Computed values

In4C2SSe [I-4] | PBEsol | lowest ω_opt(Γ) (< 0 if imaginary) 65.05 cm^-1
La8CuGe5 [No. 82] | r2SCAN | average QTAIM charge of La 1.34 e | average QTAIM charge of Cu -1.40 e | average QTAIM charge of Ge -1.86 e
BaPtO3 [No. 186] | r2SCAN | K_0 71 GPa
Ta2Ni2AlIn [No. 115] | LDA (remark: without LO-TO splitting) | highest-frequency Γ mode without LO–TO splitting 328 cm^-1
cubic TaN(100) deposited on cubic HfPdSn(100) | r2SCAN+rVV10 with HSE06 band edges (remark: this method failed a lab check: a barrier's change between two metals on one substrate) | Φ_Bn 0.14 eV | Φ_Bp 0.44 eV
V2GaSn [I4/mcm] | r2SCAN | volume per atom 17 Å³ per atom
Ca2LaN2 [R-3m] | rVV10 (remark: without LO-TO splitting) | highest-frequency Γ mode without LO–TO splitting 471 cm^-1
MoMn3C [No. 123], double counting: fixed, bands: r2scan, kelvin: 600 | r2SCAN+DMFT at 600 K with a fixed double counting, paramagnetic | paramagnetic DMFT band gap 0.0 eV | long-time μ_loc (DMFT) 3.29 μ_B | instantaneous on-site magnetic moment m_inst (DMFT) 3.56 μ_B
Sc3CoAl3Si2 [P-62m] | r2SCAN | electric field gradient V_zz at Sc 1.06 ×10²¹ V/m² | EFG asymmetry parameter η at the Sc site 0.30 | magnitude of the Sc quadrupole coupling constant 5.62 MHz | highest NQR transition frequency for Sc 1.19 MHz | electric field gradient V_zz at Co 2.21 ×10²¹ V/m² | EFG asymmetry parameter η at the Co site 0.00
Ti3CrFe2N [No. 227] | r2SCAN | G-modulus 125 GPa | E-modulus 307 GPa
Mg2Ag5Al5 [No. 47] | r2SCAN | imaginary part of the interband dielectric function at 3 eV 13 | imaginary part of the interband dielectric function at 5 eV 2.7
TiNbC [No. 156] | r2SCAN | CIELAB lightness L* 76 | CIELAB a* (+ red, − green) 0.00 | color parameter b* 5 | CIE 1976 a,b chroma 5
ZnRh2Se4 [No. 227], Se antisite on the Zn site | r2SCAN with HSE06 band edges (remark: further charges may be stable) | (0/2+) thermodynamic transition level above the valence band edge 0.20 eV | (0/2+) thermodynamic transition level below the conduction band edge 1.13 eV
SrCo3P2 [No. 12] | r2SCAN | total magnetic moment per atom 0.0 μB/atom
Cr2Te2BrCl [No. 25] | r2SCAN+rVV10 | root-mean-square displacement of bromine atoms along a at 298 K 0.101 Å | u_rms(Br) along b at 298 K 0.157 Å | rms displacement of Br along c at 298 K 0.102 Å | root-mean-square displacement of chlorine atoms along a at 298 K 0.104 Å | u_rms(Cl) along b at 298 K 0.147 Å | rms displacement of Cl along c at 298 K 0.107 Å
TiTa2Sb [No. 131] | r2SCAN | density of states at the Fermi level 1.03 per eV per atom